Computed values

compound & theory & remark & result \\
\hline
hexagonal Ti$_{3}$Al(10$\bar{1}$0) on monoclinic Al$_{2}$O$_{3}$(100) & r2SCAN+rVV10 with HSE06 band edges & this method failed a lab check: a barrier's change between two metals on one substrate & electron barrier 1.97 eV; hole barrier 4.67 eV \\
cubic Au(110) on orthorhombic Sr$_{2}$Nb$_{2}$O$_{7}$(010) & r2SCAN+rVV10 with HSE06 band edges & this method failed a lab check: a barrier's change between two metals on one substrate & electron barrier 0.630 eV; hole barrier 3.42 eV \\
cubic Ta(100) on orthorhombic RuSb$_{2}$(101) & r2SCAN+rVV10 with HSE06 band edges & this method failed a lab check: a barrier's change between two metals on one substrate & electron barrier 0.45 eV; hole barrier 0.07 eV \\
tetragonal TaO$_{2}$(110) on cubic BAs(111)A, coincidence cell 3 & r2SCAN+rVV10 with HSE06 band edges & this method failed a lab check: a barrier's change between two metals on one substrate & electron barrier 1.41 eV; hole barrier 0.347 eV \\
interface between PtPb$_{4}$ and O-terminated diamond(100) & r2SCAN with HSE06 band edges & this method failed its lab check & electron barrier 3.03 eV; hole barrier 2.27 eV \\
hexagonal Y$_{5}$Ge$_{3}$(10$\bar{1}$0) on cubic BN(110) & r2SCAN+rVV10 with HSE06 band edges & this method failed a lab check: a barrier's change between two metals on one substrate & electron barrier 2.19 eV; hole barrier 3.61 eV \\
Ru(0001)/KCl(110) interface & r2SCAN+rVV10 with HSE06 band edges & - & electron barrier 2.56 eV \\
orthorhombic NiGe(101) on monoclinic AlNbO$_{4}$(110) & r2SCAN+rVV10 with HSE06 band edges & this method failed a lab check: a barrier's change between two metals on one substrate & electron barrier 1.47 eV; hole barrier 3.65 eV \\
CoSi on Si(111), with segregated S & r2SCAN with HSE06 band edges & this method failed its lab check & electron barrier 0.36 eV; hole barrier 0.76 eV \\
rhombohedral PdCoO$_{2}$(01$\bar{1}$2) on hexagonal ZnO(10$\bar{1}$0) & r2SCAN+rVV10 with HSE06 band edges & this method failed a lab check: a barrier's change between two metals on one substrate & electron barrier 0.53 eV; hole barrier 1.99 eV \\
cubic Ni(111) on trigonal Se(10$\bar{1}$0) & r2SCAN+rVV10 with HSE06 band edges & this method failed a lab check: a barrier's change between two metals on one substrate & electron barrier 0.916 eV; hole barrier 0.659 eV \\
interface between VCoSi and AlGaAs$_{2}$(001) & r2SCAN with HSE06 band edges & this method failed its lab check & electron barrier 0.92 eV; hole barrier 0.82 eV \\
Ga(010) on BaO-ended BaTiO3(001) (cubic perovskite structure) & r2SCAN+rVV10 with HSE06 band edges & - & electron barrier 1.41 eV \\
ML MoS$_{2}$ contacted by Sc(10$\bar{1}$0) & r2SCAN+rVV10 with HSE06 band edges & the sheet didn't stay whole; this method failed a lab check: a barrier's change between two contacts, against spectra & electron barrier 0.858 eV; hole barrier 1.22 eV \\
ML MoSe$_{2}$ contacted by RhTe$_{2}$ & r2SCAN+rVV10 with HSE06 band edges & this method failed a lab check: a barrier's change between two contacts, against spectra & electron barrier 1.012 eV; hole barrier 0.793 eV \\
TiSi$_{2}$(001) [Fddd] on tetragonal InPS$_{4}$(100) & r2SCAN+rVV10 with HSE06 band edges & this method failed a lab check: a barrier's change between two metals on one substrate & electron barrier 1.76 eV; hole barrier 1.70 eV \\
orthorhombic SrNbO$_{3}$(101) on orthorhombic AgCuS(010) & r2SCAN+rVV10 with HSE06 band edges & this method failed a lab check: a barrier's change between two metals on one substrate & electron barrier 0.24 eV; hole barrier 0.89 eV \\
Ir(001)/ZnF$_{2}$(110) interface & r2SCAN+rVV10 with HSE06 band edges & - & electron barrier 2.37 eV \\
I41/amd Mo2N(001) on R-3m AgScO2(01-12) & r2SCAN+rVV10 with HSE06 band edges & this method failed a lab check: a barrier's change between two metals on one substrate & electron barrier 1.01 eV; hole barrier 2.51 eV \\
tetragonal In(001) on cubic BaZrO$_{3}$(100) & r2SCAN+rVV10 with HSE06 band edges & this method failed a lab check: a barrier's change between two metals on one substrate & electron barrier 1.13 eV; hole barrier 3.55 eV \\
hexagonal MoC(10$\bar{1}$1) on cubic Mg$_{2}$Ge(111) & r2SCAN+rVV10 with HSE06 band edges & this method failed a lab check: a barrier's change between two metals on one substrate & electron barrier 0.0667 eV; hole barrier 0.354 eV \\
tetragonal Ir$_{3}$Si(101) on orthorhombic GdAlO$_{3}$(110) & r2SCAN+rVV10 with HSE06 band edges & this method failed a lab check: a barrier's change between two metals on one substrate; 4f levels left out & electron barrier 3.33 eV; hole barrier 3.51 eV \\
Fm-3m LaS(100) on F-43m CdS(100) & r2SCAN+rVV10 with HSE06 band edges & this method failed a lab check: a barrier's change between two metals on one substrate & electron barrier 0.772 eV; hole barrier 1.34 eV \\
Pm-3m TiRe(100) on P-4m2 AlInP2(100) [zincblende (110)] & r2SCAN+rVV10 with HSE06 band edges & this method failed a lab check: a barrier's change between two metals on one substrate & electron barrier 1.13 eV; hole barrier 1.06 eV \\